DFT results

PET-MAD-S 1.6 (machine-learned potential) gives tetragonal niobium tungsten vanadium germanide (NbWV2Ge2) (space group No. 99) a softest optical mode frequency at q = 0 (negative if unstable) of 94.28 cm-1.

MACE-MPA-0 (machine-learned potential) gives monoclinic Cd4Zn2SeS3Te2 (space group No. 5) a softest optical mode frequency at q = 0 (negative if unstable) of 34.89 cm-1.

r2SCAN gives ZnRh2O4 spinel a softest optical mode frequency at q = 0 (negative if unstable) of 170.1 cm-1, a mean phonon thermal conductivity κph at a temperature of 300 K of 50.63 W m⁻¹ K⁻¹ and a κl,avg (300 K, no isotope scattering) of 52.86 W m⁻¹ K⁻¹.

SevenNet-l3i5 (machine-learned potential) predicts that rhombohedral GaAl3BAs5 (space group No. 160) has a softest optical mode frequency at q = 0 (negative if unstable) of 41.93 cm-1.

LDA predicts that Ca2PdH4 (space group I4/mmm) has a softest optical mode frequency at q = 0 (negative if unstable) of 134.3 cm-1.

PBEsol gives monoclinic yttrium scandium aluminum nitride (YSc2AlN4) (space group No. 6) a softest optical mode frequency at q = 0 (negative if unstable) of 98.91 cm-1, a one-third of the trace of the high-frequency dielectric tensor of 6.731 and a directionally averaged long-wavelength refractive index of 2.594.

EAM (force field) predicts that monoclinic Ta-Mo compound TaMo5 (space group No. 10) (+1% uniaxial strain along [100]) has a softest optical mode frequency at q = 0 (negative if unstable) of 140.4 cm-1.

PBEsol predicts that trigonal ruthenium arsenide (Ru3As2) (space group No. 164) (on the lattice of Ru3P2) has a softest optical mode frequency at q = 0 (negative if unstable) of 158.3 cm-1.

PBEsol gives tetragonal Zr-Pd-Ag compound Zr4PdAg (space group No. 123) a softest optical mode frequency at q = 0 (negative if unstable) of 79.82 cm-1.

MACE-MPA-0 (machine-learned potential) gives PtIn2 (space group Fm-3m) (+0.75% uniaxial strain along [110]) a softest optical mode frequency at q = 0 (negative if unstable) of 124.4 cm-1.

PBEsol gives β-Cu2HgI4 (space group I-42m) a softest optical mode frequency at q = 0 (negative if unstable) of 38.51 cm-1.

r²SCAN+D3(BJ) predicts that InGa7Se6S2 (space group P3m1) (+1% uniaxial strain along [11-20]) has a softest optical mode frequency at q = 0 (negative if unstable) of 11.95 cm-1.

AM05 predicts that trigonal Ba2H3Br (space group No. 164) (+4.5% shear strain between [11-20] and [1-100]) has a softest optical mode frequency at q = 0 (negative if unstable) of 65.26 cm-1, a one-third of the trace of the high-frequency dielectric tensor of 4.466 and a directionally averaged long-wavelength refractive index of 2.113.

MACE-MPA-0 (machine-learned potential) gives monoclinic V-Cr-Re compound V8CrRe (space group No. 12) a softest optical mode frequency at q = 0 (negative if unstable) of 138.6 cm-1.

HSE06 predicts that tetragonal ordered ZrIn0.5Al0.5 (space group No. 123) has a softest optical mode frequency at q = 0 (negative if unstable) of 102.6 cm-1.

r2SCAN predicts that orthorhombic barium lead oxide (Ba2PbO4) (space group No. 55) has a softest optical mode frequency at q = 0 (negative if unstable) of 57.95 cm-1.